r2SCAN predicts that Ca3 Ir2 Si4 (space group C2/m) has an Ir–Si nearest-neighbor distance of 2.35 angstrom and a Ca–Si nearest-neighbor distance of 3.00 angstrom.

r2SCAN predicts that Hf2SnF11 (space group Ibam) has a Hf–F nearest-neighbor distance of 2.03 angstrom and a Sn–F nearest-neighbor distance of 2.26 angstrom.

r2SCAN predicts that In3 Mo1 Pt12 (space group P4/mmm) has a Mo–Pt nearest-neighbor distance of 2.74 angstrom, a shortest Pt–Pt bond length of 2.74 angstrom and a Pt–In nearest-neighbor distance of 2.81 angstrom.

r2SCAN predicts that Ga1 Mg1 Pt2 (space group I4/mmm) has a Mg–Pt nearest-neighbor distance of 2.72 angstrom and a Pt–Ga nearest-neighbor distance of 2.72 angstrom.